Computed values

rVV10 predicts that NiPtSi₂ in #26 has a conventional cell volume of 113.2 Å³, a number of formula units Z of 2 and a volume per atom of 14.15 Å³.
r2SCAN meta-GGA gives ZrCu4Ag in F-43m a conventional cell volume (24 atoms) of 333.6 Å³ and a volume per atom of 13.90 Å³.
DFT-LDA predicts that Ta5Sb in Cmmm has a conventional cell volume of 211.3 Å³ and a number of atoms in the cell of 12.
r²SCAN+rVV10 predicts that CuLaS₂ in #14 has a conventional cell volume of 326.9 Å³, a number of formula units Z of 4 and a volume per atom of 20.43 Å³.
MACE-MPA-0 (machine-learned potential) predicts that HfN₂Nb in #123 has a conventional cell volume of 45.40 Å³ and a number of formula units Z of 1.
r2SCAN meta-GGA predicts that TaCu2Al in P4mm has a conventional cell volume (4 atoms) of 55.35 Å³ and a volume per atom of 13.84 Å³.
PET-OMat-S (machine-learned potential) gives Co₄FePt₃ in #139 a conventional cell volume (16 atoms) of 207.6 Å³.
PBE+D3 predicts that orthorhombic cesium lead bromide has a conventional cell volume of 799.6 Å³ and a number of atoms in the cell of 20.
DFT (PBE) gives antifluorite magnesium plumbide a conventional cell volume of 330.7 Å³, a number of formula units Z of 4 and a volume per atom of 27.56 Å³.
r2SCAN meta-GGA gives AgCu₂Rh in #156 a conventional cell volume of 54.52 Å³, a number of formula units Z of 1 and a volume per atom of 13.63 Å³.
DFT (PBEsol) gives CuF₄Ga in #166 a conventional cell volume (hexagonal axes, Z = 3) of 194.7 Å³.
r2SCAN meta-GGA predicts that Mn4C in Pm-3m has a conventional cell volume of 61.03 Å³ and a number of atoms in the cell of 5.
DFT (PBE) gives O₈Si₃Sn in #5 a conventional cell volume of 393.1 Å³ and a number of formula units Z of 2.
PET-OMat-S (machine-learned potential) gives CaGa₂Mg₅ in #12 a conventional cell volume of 371.2 Å³, a number of atoms in the cell of 16 and a volume per atom of 23.20 Å³.
DFT (PBEsol) predicts that LiNaO₆Ta₂ in #146 has a conventional cell volume (hexagonal axes) of 339.9 Å³, a number of atoms in the cell of 30 and a volume per atom of 11.33 Å³.
r2SCAN meta-GGA gives AsCuGeZr in #129 a conventional cell volume of 133.2 Å³ and a number of formula units Z of 2.
r2SCAN meta-GGA gives Mo₃RuV₄ in #123 a conventional cell volume (Z = 1) of 112.2 Å³.
rVV10 gives SeTe₇TiZr₃ in #6 a conventional cell volume of 358.2 Å³ and a number of formula units Z of 1.
DFT (PBE) gives CsPt₅ in #191 a conventional cell volume (6 atoms) of 121.5 Å³.
MACE-MPA-0 (machine-learned potential) predicts that HfN₆Ti₅ in #12 has a conventional cell volume of 239.2 Å³ and a number of atoms in the cell of 24.
r2SCAN meta-GGA gives HfZrBiSb in P-3m1 a conventional cell volume of 203.4 Å³, a number of formula units Z of 2 and a volume per atom of 25.43 Å³.
optB86b-vdW gives AcCsSe₂ in #194 a conventional cell volume of 302.8 Å³, a number of atoms in the cell of 8 and a volume per atom of 37.85 Å³.
HSE06 hybrid DFT gives Al₃S₂Se₂ in #12 a conventional cell volume (Z = 2) of 264.7 Å³.
HSE06 hybrid DFT gives AlB₂Cr₂ MAB phase a conventional cell volume (Z = 2) of 91.35 Å³.
r2SCAN meta-GGA predicts that ClO₁₀P₃Sr₃ in #62 has a conventional cell volume of 1000 Å³, a number of formula units Z of 4 and a volume per atom of 14.71 Å³.
r2SCAN meta-GGA predicts that CrCs₂O₁₂Te₃ in #166 has a conventional cell volume (hexagonal axes) of 774.9 Å³ and a number of formula units Z of 3.
DFT (PBEsol) predicts that FeAl in Imma has a conventional cell volume of 97.46 Å³ and a number of formula units Z of 4.
r2SCAN meta-GGA predicts that Ag2MnCr2Se6 in C2/m has a conventional cell volume of 473.4 Å³ and a number of atoms in the cell of 22.
PET-MAD-S 1.6 (machine-learned potential) predicts that HgPb₂Te₄Zn in #10 has a conventional cell volume of 242.1 Å³ and a number of formula units Z of 1.
r2SCAN meta-GGA gives S₅Sn₄ in #12 a conventional cell volume (Z = 4) of 943.6 Å³ and a volume per atom of 26.21 Å³.
r2SCAN meta-GGA predicts that BW₆ in #63 has a conventional cell volume of 401.2 Å³ and a number of formula units Z of 4.
DFT (PBE) gives TiWSn6 in C2/m a conventional cell volume of 362.6 Å³ and a number of formula units Z of 2.